Calculated properties

formula  system  theory  remark  Seebeck coefficient at 600 K (doping 1e+18 per cm³) [μV/K]  Seebeck coefficient at 600 K (doping 1e+19 per cm³) [μV/K]  Seebeck coefficient at 600 K (doping 1e+20 per cm³) [μV/K]  Seebeck coefficient at 600 K (doping 1e+21 per cm³) [μV/K]
anti-ReO3 Cu₃N  p-type transport  r2SCAN with spin–orbit coupling  The undoped crystal's own electrons and holes change the coefficient by 10 μV/K or more up to 10¹⁸ per cm³ at 300 K, up to 10²⁰ at 600 K and up to 10²⁰ at 900 K, and the second set's often at heavier doping and lower temperature too. Those values, of which some even have their sign reversed, hang on the gap, and on giving electrons and holes the same relaxation time. r2SCAN usually makes a gap too narrow. HSE06 gives these bands a gap of 0.76 eV  -168  -78  235  112